Simulation summary

| crystal | space group | method | result |
|---|---|---|---|
| K2ReN3 | Cmcm | DFT (r2SCAN) | Vzz(K) -1.13 ×10²¹ V/m²; EFG asymmetry parameter η at the K site 0.60; magnitude of the K quadrupole coupling constant 1.65 MHz; highest K NQR frequency 0.871 MHz; Vzz(Re) 9.19 ×10²¹ V/m²; EFG asymmetry parameter η at the Re site 0.89 |
| CoPdSb₄ | P2/m, no. 10 | DFT (r2SCAN) | Vzz(Co) -0.94 ×10²¹ V/m²; EFG asymmetry parameter η at the Co site 0.71; magnitude of the Co quadrupole coupling constant 9.59 MHz; highest Co NQR frequency 1.94 MHz; Vzz(Pd) -3.94 ×10²¹ V/m²; EFG asymmetry parameter η at the Pd site 1 |
| Li6AtBr5 | C2/m | DFT (r2SCAN) | Vzz(At) -2.76 ×10²¹ V/m²; EFG asymmetry parameter η at the At site 0.01 |
| Y₈Ge₃PSe₃ | R-3m, no. 166 | r2SCAN+rVV10 | Vzz(Se) -3.21 ×10²¹ V/m²; EFG asymmetry parameter η at the Se site 0.02 |
| Ba₂SbI | R-3m, no. 166 | r2SCAN+rVV10 | Vzz(Ba) 3.96 ×10²¹ V/m²; EFG asymmetry parameter η at the Ba site 0.00; magnitude of the Ba quadrupole coupling constant 22.6 MHz; highest Ba NQR frequency 11.3 MHz; Vzz(Sb) 4.88 ×10²¹ V/m²; EFG asymmetry parameter η at the Sb site 0.00 |
| KAgPuBr₆ | P-31c, no. 163 | r2SCAN+U | Vzz(K) -0.42 ×10²¹ V/m²; EFG asymmetry parameter η at the K site 0.33; magnitude of the K quadrupole coupling constant 0.610 MHz; highest K NQR frequency 0.311 MHz; Vzz(Ag) 0.94 ×10²¹ V/m²; EFG asymmetry parameter η at the Ag site 0.74 |
| C₄H₄ClN₃ | P2₁/c, no. 14 | r2SCAN+rVV10 | Vzz(Cl) 35.1 ×10²¹ V/m²; EFG asymmetry parameter η at the Cl site 0.09; magnitude of the Cl quadrupole coupling constant 69.3 MHz; highest Cl NQR frequency 34.7 MHz |
| Eu2ScMoO6 | P21/c | r2SCAN+U | Vzz(Sc) -2.03 ×10²¹ V/m²; EFG asymmetry parameter η at the Sc site 0.95; magnitude of the Sc quadrupole coupling constant 10.8 MHz; highest Sc NQR frequency 2.09 MHz; Vzz(Mo) -10.3 ×10²¹ V/m²; EFG asymmetry parameter η at the Mo site 0.12 |
| Mg₂Au₃Ga₂ | C2/m, no. 12 | DFT (r2SCAN) | Vzz(Mg) -0.66 ×10²¹ V/m²; EFG asymmetry parameter η at the Mg site 0.07; magnitude of the Mg quadrupole coupling constant 3.18 MHz; highest Mg NQR frequency 0.953 MHz; Vzz(Ga) -8.91 ×10²¹ V/m²; EFG asymmetry parameter η at the Ga site 1 |
| SrSiF | R-3m, no. 166 | DFT (r2SCAN) | Vzz(F) -0.34 ×10²¹ V/m²; EFG asymmetry parameter η at the F site 0.00 |
| ZrCuAu | P-6m2, no. 187 | DFT (r2SCAN) | Vzz(Zr) 4.13 ×10²¹ V/m²; EFG asymmetry parameter η at the Zr site 0.00; magnitude of the Zr quadrupole coupling constant 17.6 MHz; highest Zr NQR frequency 5.27 MHz; Vzz(Cu) 6.54 ×10²¹ V/m²; EFG asymmetry parameter η at the Cu site 0.00 |
| C₃₂H₂₆F₁₀N₂O₄ | P-1, no. 2 | r2SCAN+rVV10 | Vzz(N) -6.59 ×10²¹ V/m²; EFG asymmetry parameter η at the N site 0.32; magnitude of the N quadrupole coupling constant 3.26 MHz; highest N NQR frequency 2.71 MHz |
| Y₅Mg₄Zr | P4/mmm, no. 123 | DFT (r2SCAN) | Vzz(Zr) 1.90 ×10²¹ V/m²; EFG asymmetry parameter η at the Zr site 0.00; magnitude of the Zr quadrupole coupling constant 8.10 MHz; highest Zr NQR frequency 2.43 MHz |
| CaFeF₅ | P2₁/c, no. 14 | r2SCAN+U | Vzz(Ca) 2.11 ×10²¹ V/m²; EFG asymmetry parameter η at the Ca site 0.90; magnitude of the Ca quadrupole coupling constant 2.08 MHz; highest Ca NQR frequency 0.407 MHz; Vzz(Fe) 5.52 ×10²¹ V/m²; EFG asymmetry parameter η at the Fe site 0.10 |
| Ti₂CO | I4₁/amd, no. 141 | DFT (r2SCAN) | Vzz(O) 0.49 ×10²¹ V/m²; EFG asymmetry parameter η at the O site 0.00; magnitude of the O quadrupole coupling constant 0.301 MHz; highest O NQR frequency 0.090 MHz |
| Cs₂YGaCl₆ | P2₁/c, no. 14 | r2SCAN+rVV10 | Vzz(Cs) 2.94 ×10²¹ V/m²; EFG asymmetry parameter η at the Cs site 0.57; magnitude of the Cs quadrupole coupling constant 0.244 MHz; highest Cs NQR frequency 0.051 MHz; Vzz(Y) 0.33 ×10²¹ V/m²; EFG asymmetry parameter η at the Y site 0.85 |
| C₂₁H₁₀BrClMnNO₄ | P-1, no. 2 | r2SCAN+rVV10 | Vzz(Cl) 34.5 ×10²¹ V/m²; EFG asymmetry parameter η at the Cl site 0.15; magnitude of the Cl quadrupole coupling constant 68.2 MHz; highest Cl NQR frequency 34.2 MHz |
| Sr2MnO4 | P21/c | r2SCAN+U | Vzz(Mn) 5.15 ×10²¹ V/m²; EFG asymmetry parameter η at the Mn site 0.70; magnitude of the Mn quadrupole coupling constant 41.1 MHz; highest Mn NQR frequency 11.4 MHz |
| Cs₃Cd₂SnCl₉ | P-3m1, no. 164 | r2SCAN+rVV10 | Vzz(Cd) 0.28 ×10²¹ V/m²; EFG asymmetry parameter η at the Cd site 0.00; Vzz(Sn) 0.125 ×10²¹ V/m²; EFG asymmetry parameter η at the Sn site 0.00 |
| Cs3Ba2PuO6 | C2/m | r2SCAN+U | Vzz(Ba) 19.1 ×10²¹ V/m²; EFG asymmetry parameter η at the Ba site 0.08; magnitude of the Ba quadrupole coupling constant 109 MHz; highest Ba NQR frequency 54.7 MHz |
| FeCuSn4 | I4/mcm | DFT (r2SCAN) | Vzz(Fe) 4.30 ×10²¹ V/m²; EFG asymmetry parameter η at the Fe site 0.00; Vzz(Cu) -2.09 ×10²¹ V/m²; EFG asymmetry parameter η at the Cu site 0.00; magnitude of the Cu quadrupole coupling constant 11.1 MHz; highest Cu NQR frequency 5.57 MHz |
| Ca2MgGa3Al4 | P-4m2 | DFT (r2SCAN) | Vzz(Ca) -1.01 ×10²¹ V/m²; EFG asymmetry parameter η at the Ca site 0.94; magnitude of the Ca quadrupole coupling constant 0.995 MHz; highest Ca NQR frequency 0.193 MHz; Vzz(Mg) -1.45 ×10²¹ V/m²; EFG asymmetry parameter η at the Mg site 0.00 |
| C₅H₁₂F₅N₂P | Cc, no. 9 | r2SCAN+rVV10 | Vzz(P) -3.67 ×10²¹ V/m²; EFG asymmetry parameter η at the P site 0.21 |
| Rb₂CaNpTe₄ | P2/m, no. 10 | r2SCAN+rVV10 | Vzz(Ca) 0.49 ×10²¹ V/m²; EFG asymmetry parameter η at the Ca site 0.16; magnitude of the Ca quadrupole coupling constant 0.480 MHz; highest Ca NQR frequency 0.103 MHz |